- zinc-blende boron arsenide: MS2 lattice parameter a 4.753 Å [measured: a = 4.777 Å (cubic, 298 K)]
- Cs2U2Te5 [Cmce]: r2SCAN+rVV10 closest U–Te contact distance 3.10 Å, closest Cs–Te contact distance 3.75 Å
- Zn4O3S [I-42m]: DFT (r2SCAN) static dielectric constant κ 9.8
- rhombohedral ytterbium oxychloride [R-3m]: r2SCAN+rVV10 r.m.s. amplitude of thermal vibration of Yb along the c-axis at T = 298 K 0.085 Å, r.m.s. amplitude of thermal vibration of Yb transverse to the c-axis at T = 298 K 0.068 Å, r.m.s. amplitude of thermal vibration of O along the c-axis at T = 298 K 0.090 Å, r.m.s. amplitude of thermal vibration of O transverse to the c-axis at T = 298 K 0.077 Å, r.m.s. amplitude of thermal vibration of Cl along the c-axis at T = 298 K 0.092 Å, r.m.s. amplitude of thermal vibration of Cl transverse to the c-axis at T = 298 K 0.096 Å
- monoclinic PdNi2F8 [C2/m]: r2SCAN+U Pugh ratio (K/G) 2.57, speed of longitudinal sound waves 5.16 km/s, transverse sound velocity 2.61 km/s, mean sound velocity vm 2.93 km/s, Debye temperature (ΘD) 385 K, minimum phonon thermal conductivity 1.1 W m-1 K-1
- monoclinic Cd3PbSe4 [Cm]: DFT-PBEsol lowest zone-center optical phonon frequency (negative if imaginary) 27.46 cm^-1, ⟨ε∞⟩ 8.972, zero-frequency electronic refractive index (directional average) 2.995
- monoclinic gallium telluride, Ga–Te antisite pair, charge: 0: r2SCAN+rVV10 defect formation energy E_form of a closely spaced antisite pair 2.76 eV
- monoclinic Zn8ScO14B2H3 [C2], no spin: r2SCANh E_form -1.82 eV per atom
- β-(Al0.125Ga0.875)2O3/β-Al1.25In0.5Ga0.25O3 heterojunction, (001) orientation, at the in-plane lattice constant of β-Al1.25In0.5Ga0.25O3: a dielectric-dependent hybrid + spin-orbit coupling Ec(β-Al1.25In0.5Ga0.25O3) - Ec(β-(Al0.125Ga0.875)2O3) 0.257 eV, calculated bandgap of β-(Al0.125Ga0.875)2O3 5.146 eV, calculated bandgap of β-Al1.25In0.5Ga0.25O3 5.581 eV
- Hf3Si on Al2O3: r2SCAN with HSE06 band edges (remark: a learned potential made the glass; doubtful) Schottky barrier to the valence band 4.68 eV
- monoclinic Co9Te16 [P2/m]: DFT (r2SCAN) average volume per atom 22.3 A^3/atom
- NiSi2 [Pnnm]: DFT (r2SCAN) calculated density 4.724 g/cm³, average nearest-neighbour interatomic distance 2.306 Å, lattice parameter a 5.535 Å, unit-cell edge length b 5.603 Å, c-axis lattice parameter 2.603 Å, ⟨d⟩ from the Ni site to its 8 NNs 2.391 Å [measured: NiSi2 (C1 (CaF2 type), Fm-3m): density 4.84 g/cm³]